Ti8V3CrIr4 (Pm-3m) was studied in r2SCAN meta-GGA, where its unit cell volume equals 238.4 Å³, its number of formula units Z equals 1 and its volume per atom equals 14.90 Å³.
tetragonal AgLi3K4Se4 (I-42m) was studied in DFT (PBEsol), where its unit cell volume equals 581.2 Å³ and its number of atoms in the cell equals 24.
Within r2SCAN meta-GGA, tetragonal Zn15LuGe16P32 (I-4) is found to have a unit cell volume of 2589 Å³ and a number of atoms in the cell of 128.
CdHgZn2Te4 (Cm) was studied in r2SCAN meta-GGA, where its unit cell volume equals 508.3 Å³ and its number of formula units Z equals 2.
Within DFT (PBEsol), triclinic Al2B2P3Sb (P1) is found to have a unit cell volume (8 atoms) of 135.6 Å³.
Within r2SCAN meta-GGA, rhombohedral Ga2Ir3Mg2 (R-3m) is found to have a unit cell volume (hexagonal axes, 21 atoms) of 332.2 Å³.
Within PET-OMAD-S+D3(BJ) (machine-learned potential), wurtzite CdTe is found to have a unit cell volume (4 atoms) of 131.8 Å³.
monoclinic ZnMg5S6 (C2/m) was studied in DFT (PBEsol), where its unit cell volume equals 410.5 Å³, its number of formula units Z equals 2 and its volume per atom equals 17.11 Å³.
Within r2SCAN meta-GGA, monoclinic Zn3CoZr (P21/m) is found to have a unit cell volume of 151.6 Å³, a number of formula units Z of 2 and a volume per atom of 15.16 Å³.
monoclinic Au2In3Sb3P2 (C2/m) was studied in PET-MAD-S 1.6 (machine-learned potential), where its unit cell volume equals 464.6 Å³, its number of formula units Z equals 2 and its volume per atom equals 23.23 Å³.
Within SevenNet-l3i5 (machine-learned potential), wolframite-type MoMgO4 is found to have a unit cell volume of 136.6 Å³ and a number of formula units Z of 2.
Within PBE+U, La2MnVO6 (P21/c) is found to have a unit cell volume (Z = 2) of 258.4 Å³.
Within MACE-MPA-0 (machine-learned potential), CaFe2PAs (I4mm) is found to have a unit cell volume of 153.7 Å³ and a number of atoms in the cell of 10.
Within RPBE+D3, lime (CaO) is found to have a unit cell volume of 113.8 Å³ and a number of atoms in the cell of 8.
Within MACE-MPA-0 (machine-learned potential), cubic CuCr3N (Pm-3m) is found to have a unit cell volume (5 atoms) of 53.15 Å³ and a volume per atom of 10.63 Å³.
Within DFT (PBEsol), tetragonal BaPbSrBN3 (I4/mmm) is found to have a unit cell volume of 517.9 Å³ and a number of atoms in the cell of 28.
Within HSE06 hybrid DFT, K2S (Fm-3m) is found to have a unit cell volume of 407.8 Å³ and a number of atoms in the cell of 12.
Within r²SCAN+rVV10, tetragonal SnThTe (P4/nmm) is found to have a unit cell volume of 177.2 Å³ and a number of atoms in the cell of 6.
trigonal InSiS3 (P-31m) was studied in PET-MAD-S 1.6+D3(BJ) (machine-learned potential), where its unit cell volume (10 atoms) equals 215.9 Å³.
MgGeTeO6 (P-31c) was studied in r2SCAN meta-GGA, where its unit cell volume (18 atoms) equals 193.9 Å³.
Within r2SCAN meta-GGA, rhombohedral Zn4MgS3Se2 (R3m) is found to have a unit cell volume (hexagonal axes) of 643.3 Å³, a number of atoms in the cell of 30 and a volume per atom of 21.44 Å³.
Within SevenNet-0 (machine-learned potential), Ti2GeC (R-3m) is found to have a unit cell volume (hexagonal axes) of 162.8 Å³ and a number of formula units Z of 3.
orthorhombic Pd2CeBa (Pmmn) was studied in r2SCAN meta-GGA, where its unit cell volume (8 atoms) equals 223.6 Å³ and its volume per atom equals 27.95 Å³.
CaS2O6 (R3) was studied in r²SCAN+D3(BJ), where its unit cell volume (hexagonal axes, Z = 3) equals 452.5 Å³.